Simulation summary

r²SCAN+U run on Tl2PbV3F12 in C2/m finished: volume = 15.8 Å³ per atom